| formula | symmetry | theory | remark | result |
|---|---|---|---|---|
| 47.1Ta₂O₅·33.8SiO₂·19.1HfO₂ glass | - | r2SCAN+rVV10 | a learned potential made the glass; this method failed its lab check; its conductivities tend to be low | Allen-Feldman thermal conductivity at 300 K 0.614 W/(m K); thermal diffusivity at 300 K 0.288 mm²/s |
| FeGe₂La₆S₁₄ | No. 143 | r²SCAN | - | elastic constant (C11) 92.9 GPa; elastic constant (C12) 53.6 GPa; elastic constant (C13) 46.4 GPa; elastic constant (C33) 94.3 GPa; elastic constant (C44) 36.9 GPa; elastic constant (C14) -1.5 GPa |